Simulation summary

According to r²SCAN, the (01-2) surface of Mn3O5 (P-1) (ending in O over O and O) has a surface energy of 0.74 J/m².
According to r2SCAN+rVV10, the La₂NiGa (100) surface (P2₁/m, No. 11) (ISPIN = 1) has a surface energy of 0.98 J/m².
According to r²SCAN, the (213) surface of ZrBe8Sn7As16 (I-4) (remark: may be polar) has a surface energy of 0.94 J/m².
At the r2SCAN+rVV10 level, the Bi₄Te (0001) surface (P3̄m1, No. 164) shows a surface energy of 0.24 J/m².
According to r²SCAN, the Pr₃Rh₇Pd₂ (101̄1) surface (R3̄m, No. 166) has a surface energy of 1.75 J/m².
At the AM05 level, the (010) surface of TiAl (Pmma) (17.4 Å film) (remark: doubtful: it includes the strain energy of another functional's geometry) shows a surface energy of 1.80 J/m².
According to r²SCAN, the (101) surface of K6Pb2O5 (P-1) (ending in O over 2 K) has a surface energy of 0.39 J/m².
At the r²SCAN level, the TiMn₄Co₈Si₃ (211) surface (Pm3̄m, No. 221) shows a surface energy of 2.68 J/m².